DFT results

Crystal	Space group	Case	Functional	Result
BiMgO3	No. 146	n-type carriers	HSE06+SOC	thermoelectric power at 600 K and a carrier density of 1e+18 cm⁻³ -600 μV/K; thermoelectric power at 600 K and a carrier density of 1e+19 cm⁻³ -402 μV/K; thermoelectric power at 600 K and a carrier density of 1e+20 cm⁻³ -213 μV/K; thermoelectric power at 600 K and a carrier density of 1e+21 cm⁻³ -73 μV/K
K2Sr3Br8	No. 12	-	r²SCAN+U ΔSCF, scaled to measurement	position of the lowest-energy 4f-5d absorption band of trivalent cerium 3.48 eV; Eem(Ce³⁺, 5d → 4f) 3.36 eV